{"formula": "Ni2P2O7", "sg": "C2/m", "case": "(11-1) surface, ending in 2 O over P", "xc": "r2SCAN+U", "filled surface states above valence top [eV]": 0.66, "empty surface states below conduction bottom [eV]": 0.50, "tensile surface stress averaged over directions [N/m]": 0.8}
{"formula": "MgNH (magnesium imide)", "sg": "#175", "case": "(11-20) facet, 2 H termination above MgNH", "xc": "r2SCAN", "filled surface states above valence top [eV]": 0.87, "tensile surface stress averaged over directions [N/m]": -0.3}
{"formula": "NaUP3O11", "sg": "P21/c", "case": "(010) surface, ending in NaO over 2 O", "xc": "r2SCAN", "filled surface states above valence top [eV]": 0.22, "empty surface states below conduction bottom [eV]": 0.24, "tensile surface stress averaged over directions [N/m]": 0.2}
{"formula": "Ni2Sc2O7(110) slab", "sg": "#227", "case": "a half layer of O termination above a half layer of NiSc, a half layer of O and NiScO3", "xc": "r2SCAN+U", "filled surface states above valence top [eV]": 0.24, "empty surface states below conduction bottom [eV]": 0.20, "tensile surface stress averaged over directions [N/m]": 1.9}
{"formula": "BaSrTa2O7(100) slab", "sg": "#71", "case": "BaSrTa2O7 termination above BaSrTa2O7", "xc": "r2SCAN", "filled surface states above valence top [eV]": 0.43, "empty surface states below conduction bottom [eV]": 0.27, "tensile surface stress averaged over directions [N/m]": 1.2}
{"formula": "BaPbSi2O6(130) slab", "sg": "#63", "case": "2 O (out of Si2O2) termination above O, 2 Si (out of Si2O2) and Pb", "xc": "r2SCAN", "filled surface states above valence top [eV]": 0.13, "tensile surface stress averaged over directions [N/m]": -0.4}
{"formula": "Y2P4O13(110) slab", "sg": "#20", "case": "O (out of YPO2) termination above O, YPO (out of YPO2) and O", "xc": "r2SCAN", "filled surface states above valence top [eV]": 1.17, "tensile surface stress averaged over directions [N/m]": 0.6}
{"formula": "LaMoO4F (lanthanum fluoride molybdate)", "sg": "#12", "case": "(110) facet, a half layer of O termination above a half layer of O and Mo", "xc": "r2SCAN", "filled surface states above valence top [eV]": 0.56, "tensile surface stress averaged over directions [N/m]": 0.9}